Formula, Symmetry, System, Functional, Remark, Result, experiment
barium bismuth oxide Ba4Bi2O, P2_1/m, CB electrons, r²SCAN + SOC, "The undoped crystal's own electrons and holes change the coefficient by 10 μV/K or more up to 10¹⁹ per cm³ at 900 K, and the second set's often at heavier doping and lower temperature too. Those values hang on the gap, and on giving electrons and holes the same relaxation time. r2SCAN usually makes a gap too narrow. HSE06 gives these bands a gap of 0.61 eV", "S (300 K, doping 1e+18 cm⁻³) -355 uV/K; S (300 K, doping 1e+19 cm⁻³) -192 uV/K; S (300 K, doping 1e+20 cm⁻³) -92 uV/K", -
MnInTeO6, Pc, -, r²SCAN+U shifted to the HSE06 gap, -, refractive index in the long-wavelength limit 2.11; ion-clamped dielectric constant 4.45; real part of the complex refractive index at 589 nm 2.24; long-wavelength birefringence 0.114; birefringence Δn at 589 nm 0.103; optical absorption edge at 1 μm⁻¹ (direct transitions only) 2.73 eV, -
indium tin oxide In3SnO6, R-3, -, r2SCAN meta-GGA, -, theoretical Eg (with SOC) 0.00 eV, -
Al2PNbO8, Cmmm, -, r²SCAN+D3(BJ), -, formation energy -2.76 eV per atom, -
thallium bismuth bromide TlBiBr4, C2/c, -, r²SCAN+rVV10, -, electron DOS effective mass 0.70 m0; effective density of states in the conduction band at room temperature 1.5e+19 per cm³; energy separation between the two lowest conduction bands 0.14 eV; effective mass of holes 1.7 m0; valence band DOS mass 2.7 m0; effective DOS Nv (T = 300 K) 1.1e+20 per cm³, -
tetragonal NaBH4, P4_2/nmc, -, r2SCAN meta-GGA, -, compression modulus 22 GPa, bulk modulus 22.2 GPa (tetragonal)
Sr3Al2HfO8, P-3m1, -, r2SCAN meta-GGA, -, theoretical smallest direct gap including spin–orbit coupling (SOC) 4.42 eV, -
zirconium ruthenium germanide ZrRu2Ge, P4/mmm, -, r2SCAN meta-GGA, -, V/N 15.3 Å3/atom, -